We ran r2SCAN+rVV10 with HSE06 band edges on Cs on the Pr site (Cs_Pr) in Cs3Pr2PmS6 (C2/m) (in the growth environment that most promotes this defect) (remark: further charges may be stable) and found that its defect formation energy E^f for a mid-gap Fermi level is 1.77 eV. When interstitial H in KLi2AsSe4 (I-42m) (in the growth that favours it most) is calculated with r2SCAN+rVV10 with HSE06 band edges, the defect formation energy E^f for a mid-gap Fermi level is 1.34 eV. We ran r2SCAN with HSE06 band edges on C on the N site (C_N) in Cs(NH3)NH2 (Pnma) (Wyckoff 4c, x = 0.49, y = 0.25, z = 0.74, at equilibrium with the competing phases the host would decompose into) and found that its defect formation energy E^f for a mid-gap Fermi level is 2.27 eV. We ran r2SCAN with HSE06 band edges on interstitial O (O_i) in Ba2ZnO3 (C2/c) (in the growth environment that most promotes this defect) (remark: further charges may be stable) and found that its defect formation energy E^f for a mid-gap Fermi level is 1.23 eV.